At the r²SCAN+rVV10 level, monoclinic TiNb₂Te₂Se₄ (Cm) shows an E_form of -0.88 eV/atom.
At the hybrid DFT (HSE06) level, tetragonal Sr₂Sc (I4/mmm) (remark: doubtful: it includes the strain energy of another functional's geometry) shows an E_form of 0.32 eV/atom.